{"formula": "triclinic Te2O3F2", "sg": "P-1", "xc": "r²SCAN and r²SCAN+rVV10", "electronic part of the relative permittivity (εel)": 4.02, "lattice contribution to the static dielectric constant": 10.9, "index of refraction": 2.00, "Δn": 0.161, "reflectance R (hν < Eg)": 0.112, "electronic polarizability [Å³ per formula unit]": 11.9}
{"formula": "LaZn5(10-10) (P6/mmm)/AlAs(110) (F-43m) interface", "xc": "r²SCAN+rVV10", "shortest interatomic distance across the interface [angstrom]": 2.71, "dipole-induced potential shift at the interface [eV]": -1.21}
{"formula": "orthorhombic ZnEuLaRaO5", "sg": "Fmmm", "xc": "r2SCAN", "effective density of states in the valence band at 300 K [cm^-3]": 2.5e+19, "valence-band separation Ev1 − Ev2 within the VBM spin channel [eV]": 0.01, "absolute VBM↑–VBM↓ separation [eV]": 0.18}
{"formula": "triclinic In2RbCsBr4", "sg": "P1", "xc": "HSE06", "remark": "doubtful: it includes the strain energy of another functional's geometry", "relative energy vs. the C2 ordering with 100% heteroatomic pairs [meV/atom]": -2.662}